At the r2SCAN level, NaLi2H3 in C2/m shows a conventional cell volume (Z = 4) of 240.7 Å³.